First-principles data

Sc-Cu-Ag compound ScCuAg (P4/nmm, no. 129); DFT-r2SCAN; total magnetic moment 0.00 μB/formula unit
KPdTe (potassium palladium telluride) (Pmma, no. 51); r²SCAN+rVV10; total magnetic moment 0.00 μB/formula unit
FeMoO3 (C2/m); DFT-HSE06; total magnetic moment per formula unit 0.00 μB
SrMnCl₄ (strontium manganese chloride) (P2/m, no. 10); rev-vdW-DF2 (remark: another spin order may be lower); magnetic moment per formula unit 5.00 μB
ZrCo₃B₂ (zirconium cobalt boride) (R-3m, no. 166); DFT-PBE; total magnetic moment 0.00 μB per formula unit
W-Rh-Cu compound W₁₅Rh₄₈Cu (Fmm2, no. 42); DFT-r2SCAN; total spin moment per formula unit 0.00 μB
AgHg₂InS₄ (silver mercury indium sulfide) (Cm, no. 8); r²SCAN+rVV10; magnetic moment 0.00 μB/formula unit
SmRu₂Si₂ (samarium ruthenium silicide) (I4/mmm, no. 139); DFT-PBE (remark: 4f moments left out); magnetic moment 0.00 μB per formula unit
Fe-Cu-Zn compound Fe₃CuZn₄ (Im-3m, no. 229); DFT-PBE (remark: not the ground state); total spin moment per formula unit 0.00 μB
Ba₂La₃Si₇ (barium lanthanum silicide) (Cmcm, no. 63); DFT-r2SCAN; magnetic moment per formula unit 0.00 μB
RbMg4Bi2Te (P4/mmm); r²SCAN+rVV10; total magnetic moment per formula unit 0.00 μB
Ag₂CdSiSe₃S (Cm, no. 8); DFT-r2SCAN; magnetic moment 0.00 μB/formula unit
Sr₃Ga₂N₄ (strontium gallium nitride) (Pnna, no. 52); DFT-HSE06; total magnetic moment 0.00 μB/formula unit
La-Gd-Au-In compound LaGd₂Au₂In (P-3m1, no. 164); DFT-r2SCAN; total spin moment per formula unit 0.00 μB
Cs5CoCl4F4 (P4/mmm); DFT-r2SCAN; net magnetic moment 0.00 μB per formula unit
FeVSe₂ (iron vanadium selenide) (P-4m2, no. 115); r²SCAN+rVV10; net moment per formula unit 1.0 μB